{"compound": "ZnMnSnO4", "space_group": "#91", "method": "r²SCAN+U", "electrons per atom (filled shells, Sn 5p)": 1.0, "band centre from the valence band top (filled shells, Sn 5p) [eV]": -4.96, "electrons per atom (filled shells, O 2p)": 5.2, "band centre from the valence band top (filled shells, O 2p) [eV]": -3.84}